Within r²SCAN, Ag₂TeS [#1] is found to have an average Bader volume of Ag of 20.1 Å3, an average Bader volume of Te of 28.6 Å3 and an average Bader volume of S of 22.7 Å3.
Within HSE06 + SOC, holes in Zn₂InTaN₄ [#31] is found to have a maximum PF/τ at 300 K with a Seebeck coefficient of at least 100 μV/K in magnitude of 4.4 ×10¹⁰ W/(m K² s).
Within r2SCAN+U, Hf₂MoO₆ [#2] is found to have a ΔH_f of -3.21 eV atom⁻¹.
Within r2SCAN+rVV10, BaSb2 [P21/m] is found to have a density of states at the Fermi level of 0.080 per eV per atom.
TiZn₂Ge [#123] was studied in r²SCAN, where its lowest E_f (antisite pair) equals 0.12 eV.
Al₃NP₂ [#44] was studied in SevenNet-0+D3(BJ) (machine-learned potential) (remark: without LO-TO splitting), where its maximum zone-center phonon frequency (no LO-TO splitting) equals 490 cm-1.
Nb₄Mo [#2] was studied in GGA-PBEsol, where its density of electronic states g(E) within roughly 0.4 eV on either side of the Fermi level equals 1.121 states/eV per atom.
Within r²SCAN, amorphous W70C30 (remark: a learned potential made the glass; not converged) is found to have a Seebeck coefficient at 300 K of 0.2 uV/K.